Crystal; Space group; Theory; Result
Fr3BrF2; Immm; r2SCAN+rVV10; "electron density of states mass 0.36 m_e; effective density of conduction states at 300 K 5.4e+18 per cm³; distance to the next conduction band 1.51 eV; hole mass 3.7 m_e; hole density of states mass 5.2 m_e; effective density of valence states at 300 K 2.9e+20 per cm³"
Li4AlOsO6; C2; DFT (r2SCAN); "electron density of states mass 17 m_e; effective density of conduction states at 300 K 1.8e+21 per cm³; distance to the next conduction band of its spin 0.03 eV; hole mass 5.1 m_e; hole density of states mass 5.3 m_e; effective density of valence states at 300 K 3e+20 per cm³"
Rb2PaOCl5; I4mm; r2SCAN+rVV10; "electron density of states mass 27 m_e; effective density of conduction states at 300 K 3.6e+21 per cm³; distance to the next conduction band 0.20 eV; hole mass 8.5 m_e; hole density of states mass 13 m_e; effective density of valence states at 300 K 1.2e+21 per cm³"
BaIn2PaBr8; P2/m; r2SCAN+rVV10; "electron density of states mass 7.3 m_e; effective density of conduction states at 300 K 4.9e+20 per cm³; distance to the next conduction band of its spin 0.00 eV; distance to the conduction bottom of the other spin 0.49 eV; hole density of states mass 13 m_e; effective density of valence states at 300 K 1.1e+21 per cm³"
niobium oxytrichloride; P42/mnm; r2SCAN+rVV10; "electron density of states mass 2.7 m_e; effective density of conduction states at 300 K 1.1e+20 per cm³; distance to the next conduction band 0.00 eV; hole mass 3.2 m_e; hole density of states mass 8.0 m_e; effective density of valence states at 300 K 5.7e+20 per cm³"
orthorhombic scandium molybdate; -; DFT (r2SCAN); "electron density of states mass 3.0 m_e; effective density of conduction states at 300 K 1.3e+20 per cm³; distance to the next conduction band 0.00 eV; hole mass 7.2 m_e; hole density of states mass 6.6 m_e; effective density of valence states at 300 K 4.3e+20 per cm³"
NaTlTiF6; P312; DFT (r2SCAN); "electron density of states mass 28 m_e; effective density of conduction states at 300 K 3.7e+21 per cm³; distance to the next conduction band 0.00 eV; hole mass 1.5 m_e; hole density of states mass 1.5 m_e; effective density of valence states at 300 K 4.5e+19 per cm³"
Rb2YScSe4; P2/m; r2SCAN+rVV10; "electron density of states mass 1.2 m_e; effective density of conduction states at 300 K 3.5e+19 per cm³; distance to the next conduction band 0.05 eV; hole mass 0.68 m_e; hole density of states mass 1.2 m_e; effective density of valence states at 300 K 3.5e+19 per cm³"
NaHg2O2I; P6222; DFT (r2SCAN); "electron density of states mass 0.49 m_e; effective density of conduction states at 300 K 8.5e+18 per cm³; distance to the next conduction band 0.65 eV; hole mass 1.3 m_e; hole density of states mass 6.0 m_e; effective density of valence states at 300 K 3.7e+20 per cm³"
TiSn(PO4)2; P21/m; r2SCAN+rVV10; "electron density of states mass 10 m_e; effective density of conduction states at 300 K 7.9e+20 per cm³; distance to the next conduction band 0.00 eV; hole mass 4.1 m_e; hole density of states mass 6.3 m_e; effective density of valence states at 300 K 4e+20 per cm³"
SbPSe3; Pnma; r2SCAN+rVV10; "electron density of states mass 0.39 m_e; effective density of conduction states at 300 K 6.2e+18 per cm³; distance to the next conduction band 0.00 eV; hole mass 0.49 m_e; hole density of states mass 0.84 m_e; effective density of valence states at 300 K 1.9e+19 per cm³"
K4CdAs2; R-3m; r2SCAN+rVV10; "electron density of states mass 0.26 m_e; effective density of conduction states at 300 K 3.3e+18 per cm³; distance to the next conduction band 2.05 eV; hole mass 3.3 m_e; hole density of states mass 7.7 m_e; effective density of valence states at 300 K 5.3e+20 per cm³"